| formula | space group | functional | remark | result |
|---|---|---|---|---|
| CaI₂(0001) [P-3m1] covered by RhTe(10-10) [P6₃/mmc] | - | r²SCAN+rVV10 with HSE06 band edges | this method failed a lab check: a barrier's change between two metals on one substrate | n-type Schottky barrier 2.11 eV; p-type Schottky barrier 2.17 eV |
| FeTi₃S₆ | R-3 | r2SCAN | - | shortest Ti–S bond length 2.44 Å; shortest Fe–S bond length 2.45 Å |